Task: estimate the HSE06, as a correction to r2SCAN+rVV10 result for the (010) surface of KNdCdTe3 (Cmcm) (remark: 4f levels left out).
Answer: surface HSE06-calculated ionization energy (IE) 3.95 eV and surface electron affinity (EA) from the HSE06 hybrid functional 2.06 eV

Task: estimate the HSE06, as a correction to r2SCAN+rVV10 result for the (110) surface of zinc-blende CdSe (F-43m).
Answer: surface HSE06-calculated ionization energy (IE) 6.21 eV and surface hybrid-functional (HSE06) electron affinity at the most stable facet 4.63 eV
Experimentally, CdSe (P63mc) has a surface electron affinity of 4.95 eV (approximate value). Experimentally, CdSe (phase not stated) has a surface ionisation energy of 6.62 eV (single crystal, (110) face, 1x1 surface).

Task: estimate the HSE06, as a correction to r2SCAN+rVV10 result for AlO4P(112) (No. 82) (remark: from the mean of two faces 1.9 eV apart; about 1.0 eV more on a face of like energy).
Answer: surface HSE06-calculated ionization energy (IE) 10.43 eV and surface hybrid-functional (HSE06) electron affinity at the most stable facet 2.62 eV

Task: estimate the HSE06, as a correction to r2SCAN+rVV10 result for the (0001) surface of KInCr2O8 (R-3).
Answer: surface HSE06-calculated ionization energy (IE) 7.88 eV and surface electron affinity (EA) from the HSE06 hybrid functional 3.82 eV